First-principles data

## Na2CeMnSe4 [P2/m]
r2SCAN results
electron density of states mass: 29 m_e
effective density of conduction states at 300 K: 3.9e+21 per cm³
distance to the next conduction band of its spin: 0.00 eV
hole mass: 1.3 m_e
hole density of states mass: 2.5 m_e
effective density of valence states at 300 K: 1e+20 per cm³

## MoSrKF6 [No. 163]
r2SCAN+U results
electron density of states mass: 0.37 m_e
effective density of conduction states at 300 K: 5.7e+18 per cm³
distance to the next conduction band of its spin: 1.04 eV
distance to the conduction bottom of the other spin: 0.16 eV
hole density of states mass: 21 m_e
effective density of valence states at 300 K: 2.4e+21 per cm³

## ErBaLiS3 [No. 63]
r2SCAN results
electron density of states mass: 0.52 m_e
effective density of conduction states at 300 K: 9.4e+18 per cm³
distance to the next conduction band: 0.69 eV
hole mass: 0.96 m_e
hole density of states mass: 1.3 m_e
effective density of valence states at 300 K: 3.8e+19 per cm³

## In3KS5 [No. 12]
r2SCAN results
electron density of states mass: 0.25 m_e
effective density of conduction states at 300 K: 3.1e+18 per cm³
distance to the next conduction band: 0.54 eV
hole mass: 1.5 m_e
hole density of states mass: 3.9 m_e
effective density of valence states at 300 K: 1.9e+20 per cm³

## AgNaSe [No. 129]
r2SCAN results
electron density of states mass: 0.13 m_e
effective density of conduction states at 300 K: 1.1e+18 per cm³
distance to the next conduction band: 2.95 eV
hole mass: 0.67 m_e
hole density of states mass: 2.0 m_e
effective density of valence states at 300 K: 6.9e+19 per cm³

## In2BaP2 [No. 166]
r2SCAN+rVV10 results
electron density of states mass: 0.20 m_e
effective density of conduction states at 300 K: 2.2e+18 per cm³
distance to the next conduction band: 0.58 eV
hole mass: 0.16 m_e
hole density of states mass: 0.23 m_e
effective density of valence states at 300 K: 2.7e+18 per cm³

## Re2RaO8 [No. 164]
r2SCAN+rVV10 results
electron density of states mass: 2.7 m_e
effective density of conduction states at 300 K: 1.1e+20 per cm³
distance to the next conduction band: 0.00 eV
hole mass: 5.7 m_e
hole density of states mass: 20 m_e
effective density of valence states at 300 K: 2.2e+21 per cm³

## ZnSe3O9 [No. 9]
r2SCAN results
electron density of states mass: 2.1 m_e
effective density of conduction states at 300 K: 7.6e+19 per cm³
distance to the next conduction band: 0.08 eV
hole mass: 11 m_e
hole density of states mass: 15 m_e
effective density of valence states at 300 K: 1.5e+21 per cm³